{"formula": "Y3CuSi3", "sg": "C2/m", "xc": "r2SCAN", "second-order elastic constant C46 [GPa]": 3.9}
{"formula": "Ba2SiS8O28", "sg": "P21/c", "xc": "r2SCAN", "second-order elastic constant C11 [GPa]": 29.6, "second-order elastic constant C12 [GPa]": 13.2, "second-order elastic constant C13 [GPa]": 12.3, "second-order elastic constant C22 [GPa]": 31.2, "second-order elastic constant C23 [GPa]": 12.7, "second-order elastic constant C33 [GPa]": 33.4}